DFT results

## Ni$_{3}$Pd [P6$_{3}$/mmc, no. 194]
r2SCAN meta-GGA results
magnetic moment: 2.57 μB per formula unit

## tetragonal Fe₄TmSi₂ [P4₂/mnm]
HSEsol results
remark: another spin order may be lower
magnetic moment: 12.01 μB per formula unit

## wurtzite-stannite copper zinc germanium sulfide
HSE06 hybrid DFT results
magnetic moment: 0.00 μB per formula unit

## Ni$_{4}$Re$_{2}$O$_{11}$ [P321, no. 150]
r2SCAN+U+rVV10 results
magnetic moment: 0.00 μB per formula unit